zinc gallium selenide (ZnGa₂Se₄) in No. 111 was studied in SCAN+rVV10, where its volume equals 23.5 Å³/atom.
Within PBEsol, La₂TeH₄ in No. 166 is found to have an energy of formation of -0.92 eV/atom.
Within r2SCAN+rVV10, CuInF6 in C2/m is found to have a mean Bader charge (Cu) of 1.78 e, a mean Bader charge (In) of 2.23 e and a mean Bader charge (F) of -0.67 e.
Ba₂MgS₃ in No. 71 was studied in PBEsol, where its bulk modulus equals 49 GPa.
Sc2Co2Si2C in C2/m was studied in r²SCAN, where its bulk modulus equals 156 GPa.
Within SevenNet-0 (machine-learned potential), LiO2Cl in Cmcm (remark: doubtful: it relaxed to a cell whose proportions differ from the given one's by over 8%; without LO-TO splitting) is found to have a top optical phonon of 786 cm-1.
Within r2SCAN+rVV10, BaSrZn in No. 129 is found to have a layer strain when freed of -1.4 %, a layer spacing in the crystal of 7.33 Å and a shortest contact between layers of 4.39 Å.
Within HSE06, wurtzite-derived zinc titanium nitride is found to have a lattice thermal conductivity in HSE06 at 300 K in the best direction of 25.31 W/(m K).